Compound & Space group & Theory & Result \\
\hline
Zn3ScAlS6 & R3m & PET-OMAD-S+D3(BJ) (machine-learned potential) & volume of the conventional unit cell (hexagonal axes) 631.1 Å³; number of formula units Z 3 \\
MnFeCo2 & P4/mmm & r2SCAN & volume of the conventional unit cell 45.88 Å³; number of atoms in the cell 4 \\
PtPd₁₅ & P6̄m2 & r2SCAN & conventional cell volume 240.1 Å³; number of formula units Z 1; volume per atom 15.00 Å³ \\
magnesium cyanamide & C2/m & PET-OMAD-S (machine-learned potential) & conventional cell volume 86.75 Å³; number of formula units Z 2 \\
Hf3IrPt2Sn3 & I-4m2 & PBE & unit cell volume 390.6 Å³; number of atoms in the cell 18 \\
MoReOs & Ama2 & r2SCAN & cell volume V 177.5 Å³; number of atoms in the cell 12 \\
HfNbN₂ & P6̄m2 & rSCAN & volume of the conventional unit cell 44.07 Å³; number of atoms in the cell 4 \\
Ag₂Cu & P4/nmm & HSE06 & cell volume 95.05 Å³; number of formula units Z 2 \\
HfSn2 & Cmcm & SevenNet-0 (machine-learned potential) & cell volume (12 atoms) 277.2 Å³; volume per atom 23.10 Å³ \\
Ba2YCu4O8 & Cmmm & r2SCAN0 & unit-cell volume (Z = 2) 402.9 Å³ \\
Sr₅Zn & P4/mmm & r2SCAN & unit cell volume (6 atoms) 279.2 Å³ \\
NaLi3N12 & C2/m & r2SCAN & volume of the conventional unit cell 363.2 Å³; number of formula units Z 2 \\
magnesium selenate & Cmmm & r2SCAN & cell volume V (12 atoms) 119.6 Å³ \\
WIr₂Ga & P4/mmm & PET-OMat-S (machine-learned potential) & unit cell volume 58.96 Å³; number of atoms in the cell 4; volume per atom 14.74 Å³ \\
Y₄TiAl₅ & P4/mmm & r2SCAN+rVV10 & volume of the conventional unit cell 217.5 Å³; number of atoms in the cell 10; volume per atom 21.75 Å³ \\
SrRu₂O₆ & P3̄1m & r2SCAN & unit cell volume (Z = 1) 123.8 Å³ \\